Simulation summary

crystal  symmetry  system  method  remark  result
anatase TiO2  I41/amd, no. 141  V_O-Y_Ti associate  DFT (r2SCAN)  Y_Ti–v_O(+1) is lower with its parts further apart  transition level ε(2+/1+) measured from the VBM 0.08 eV
bixbyite In2O3  Ia-3, no. 206  Ti_In-C_O associate  PBE0  C_O–Ti_In(+7) has rearranged away from the named sites; the host may rearrange around C_O–Ti_In(+7); C_O–Ti_In(+7) may not be converged; the host may rearrange around C_O–Ti_In(+5); C_O–Ti_In(+5) may not be converged  transition level ε(7+/5+) measured from the VBM 1.53 eV
Ba4Mg3Cu  P4/mmm, no. 123  -  PET-OMAD-S (machine-learned potential)  -  E_f 0.02 eV per atom
RuOsTe4  P2/m  -  DFT (r2SCAN)  -  volume 23.2 A^3/atom
NaSrLaW3O12  I-4  ion: Mn2+  r2SCAN+U, scaled to measurement  -  Mn²⁺ emission energy (r2SCAN+U) 2.27 eV
Tl2U3MoO12  C2/m  -  r2SCAN+U  -  opposite-spin valence band edge below the VBM 1.15 eV; opposite-spin CBM relative to the overall CBM 0.19 eV
ordered Hf0.5Zr0.5Al  Amm2, no. 38  -  DFT (r2SCAN)  -  CIE 1976 lightness 74; a* value 2; colour coordinate b* 3; chroma C* 3
Nb3Mo3Al2 (01-11) surface  R32, no. 155  -  DFT (r2SCAN)  -  specific surface energy 2.66 J m⁻²
CuSeF6  P-1, no. 2  -  hybrid DFT (HSE06)  -  calculated minimum direct energy gap 3.23 eV
TaW2MoP4  Amm2, no. 38  -  OFR2  -  volume 14.7 A^3/atom
In0.0625Al0.9375N/Al0.625Ga0.375N on GaN(0001)  -  -  HSE06 + spin-orbit coupling  this method failed a lab check: barrier for holes  valence band offset (In0.0625Al0.9375N relative to Al0.625Ga0.375N) -0.168 eV
SrCa5O6  C2/m, no. 12  Li_Sr center  r2SCAN with HSE06 band edges  -  zero-phonon line (ZPL) for electron capture at q = 0 4.28 eV; relaxation energy E_rel (electron capture, initial charge 0) 0.97 eV; avg. phonon energy (e⁻ capture at q = 0) 50 meV; lower bound on the electron–phonon coupling strength (Huang–Rhys S) for electron capture at defect charge 0 19.3; classical electron capture barrier ΔE_b (initial charge 0) 2.82 eV; vertical emission energy for radiative electron capture by the 0 state 3.31 eV
Mg3Ir4Si  I4/mmm, no. 139  -  DFT (r2SCAN)  -  DOS at E_F 0.25 per eV per atom
Ga6AlAsSb6  Imm2, no. 44  +0.5% uniaxial deformation along [100]  DFT (PBEsol)  without LO-TO splitting  top zone-centre optical mode 320 cm-1
RbCrTeO6  P312, no. 149  -  DFT (r2SCAN)  -  density-of-states mass of conduction electrons 23 mₑ; effective conduction band density of states (300 K) 2.8e+21 cm⁻³; energy offset of the next same-spin conduction band 0.06 eV; valence-band hole effective mass 9.8 mₑ; density of states effective mass of holes 8.4 mₑ; N_v at 300 K 6.1e+20 cm⁻³
CaAgZn3  I4mm  -  DFT (r2SCAN)  -  hyperbolic spectral bandwidth Δ(ħω) 0.00 eV; mean imaginary dielectric constant ε₂ due to interband transitions at wavelengths of 800 to 2500 nm 37
ordered Mg0.8Zn0.2S0.6Se0.4  R3m, no. 160  ε_biax = +1% in the (0001) plane, all other strains zero  DFT (r2SCAN)  -  ε(0) 7.1
C6H2Cl4  P21/c, no. 14  -  rVV10  -  electron effective mass 2.03 mₑ
MgAuB4  P6/mmm, no. 191  (1+1) SL  WC  -  volume 9.9 A^3/atom
KAg2Cd2F7  Imm2  -  DFT (r2SCAN)  -  energy above the convex hull 76 meV atom⁻¹; cohesive energy 3.30 eV per atom; mass density 5.02 g/cm^3
ZrIn3  I4/mmm, no. 139  -1.2% biaxial strain parallel to (001)  HSEsol  without LO-TO splitting  top zone-centre optical mode 205 cm-1
CuMgRhF6  P42nm, no. 102  -  DFT (r2SCAN)  -  single-crystal elastic constant C11 118 GPa; single-crystal elastic constant C12 95.1 GPa; single-crystal elastic constant C13 92.2 GPa; single-crystal elastic constant C33 166 GPa; single-crystal elastic constant C44 25.7 GPa; single-crystal elastic constant C66 69.6 GPa
Fe2(TeO3)Cl2  P21/m, no. 11  -  r2SCAN+U+rVV10  -  electron effective mass at 3° from the a axis 1.4 mₑ; electron m* (∥ b) 2.5 mₑ; conduction-band effective mass at 3° from the normal to the (001) plane 2.7 mₑ
Nb2CoB2  Immm, no. 71  -  DFT (r2SCAN)  -  mass density 7.99 g/cm^3; energy relative to competing phases 42 meV atom⁻¹; cohesive energy 6.63 eV per atom; Fermi-level density of states 0.45 per eV per atom